DFT results

Within GGA-PBEsol, Sc₂CoNi₃Sn₂ (Pn-3m) is found to have a magnetic moment of 0.00 μB/formula unit.
Within r²SCAN, Rb3Ba7Ni5Ir5O30 (P3m1) (remark: the magnetic order is undecided) is found to have a magnetic moment of 20.0 μB per formula unit.
SrTi(PO₄)₂ (C2/c) was studied in r2SCAN+rVV10, where its total spin moment equals 0.00 μB/formula unit.
IrB (P63mc) was studied in r²SCAN, where its total spin moment equals 0.00 μB per formula unit.
Within r²SCAN, SrLa (P2/c) is found to have a total magnetization of 0.00 μB per formula unit.
Within r2SCAN+rVV10, CsBiCl₄ (Cmc2₁) is found to have a net magnetic moment of 0.00 μB per formula unit.
TlCu₃S₂ (P-3m1) was studied in r2SCAN+rVV10, where its total magnetic moment equals 0.00 μB/formula unit.
Within r2SCAN+rVV10, AgPt₂Se₄ (P2/m) is found to have a total magnetic moment of 0.00 μB per formula unit.
Mn₅HgS₂Te₄ (P3m1) was studied in HISS (remark: not the ground state), where its net moment per formula unit equals 25.00 μB.
Within r2SCAN+U, Cr6O11 (P-1) is found to have a M_tot per f.u. of 14.00 Bohr magnetons.
Within HSE, Mg₅PdSn₁₂O₃₀ (Amm2) is found to have a total magnetization of 0.00 μB per formula unit.
ScFeO3 (R-3c) was studied in SOGGA (remark: another spin order may be lower), where its magnetic moment per formula unit equals 1.0 μB.
CrNb₁₀VAsTe₁₅ (Pm) was studied in r²SCAN (remark: the magnetic order is undecided), where its total spin moment equals 3.55 μB/formula unit.
Within r²SCAN, NaSr₃ (Pm-3m) (remark: the magnetic order is undecided) is found to have a magnetic moment of 0.3 μB/formula unit.
Zn₄Be₃Ge₃O₁₂S (P-43n) was studied in r²SCAN, where its net magnetic moment equals 0.00 μB/formula unit.
Within GGA-PBE, BaPt₃Al₂ (P6/mmm) is found to have a total spin moment of 0.00 μB/formula unit.
Within HSE, K₈MgSc₆GeS₁₆ (P2/m) is found to have a total spin moment of 0.00 μB per formula unit.
Within r2SCAN+rVV10, NiCo (Fddd) (remark: another spin order may be lower) is found to have a net moment per formula unit of 2.54 μB.
Within vdW-DF, NaKNiF₄ (I4mm) (remark: another spin order may be lower) is found to have a net moment per formula unit of 2.00 μB.
Within r²SCAN, Na₄Li₈Sn₃Sb (P6₃mc) is found to have a net moment per formula unit of 0.00 μB.
Hf₂SnVO₈ (Cmm2) was studied in PBEsol+SOC (remark: another spin order may be lower), where its magnetic moment per formula unit equals 1.00 μB.
Within PBEsol+SOC, PbReF₆ (R-3) (remark: another spin order may be lower) is found to have a M_tot per f.u. of 2.9 Bohr magnetons.
Within vdW-DF, FeNi₂Al₄ (I4/mmm) (remark: another spin order may be lower) is found to have a total spin moment of 1.06 μB/formula unit.
Within r²SCAN, NdNiIn2 (Cmcm) (remark: 4f moments left out) is found to have a M_tot per f.u. of 0.00 Bohr magnetons.